{"compound": "CoNi4", "space_group": "Immm, orthorhombic", "method": "PBEsol", "net spin moment [μB/atom]": 0.8}
{"compound": "MnAuS2", "space_group": "R-3m, rhombohedral", "method": "r2SCAN", "net spin moment [μB/atom]": 1.0}
{"compound": "SrLuAgTe3", "space_group": "Cmcm, orthorhombic", "method": "r2SCAN+rVV10", "net spin moment [μB/atom]": 0.0}
{"compound": "CoCu5Pd3", "space_group": "Imm2, orthorhombic", "method": "LDA", "net spin moment [μB/atom]": 0.2}
{"compound": "Y4Fe2Ga5", "space_group": "P2/m, monoclinic", "method": "r2SCAN", "net spin moment [μB/atom]": 0.0}
{"compound": "Al2CN", "space_group": "R-3m, rhombohedral", "method": "r2SCAN", "net spin moment [μB/atom]": 0.0}
{"compound": "Ag2TiO3", "space_group": "P-1, triclinic", "method": "r2SCAN+U", "net spin moment [μB/atom]": 0.0}
{"compound": "InMnGaF6(11-20)", "space_group": "P312, trigonal", "system": "film thickness 8.1 Å", "method": "HSE06", "net spin moment [μB/atom]": 0.6}
{"compound": "MgW2MoN6", "space_group": "R3m, rhombohedral", "method": "PBEsol", "net spin moment [μB/atom]": 0.0}
{"compound": "MgTaN2", "space_group": "P6_3/mmc, hexagonal", "method": "r2SCAN", "remark": "the magnetic order is undecided", "net spin moment [μB/atom]": 0.2}
{"compound": "LaRuGa3", "space_group": "Pm-3m, cubic", "method": "r2SCAN", "net spin moment [μB/atom]": 0.0}
{"compound": "Sc6Co2Sn", "space_group": "Immm, orthorhombic", "method": "r2SCAN", "net spin moment [μB/atom]": 0.0}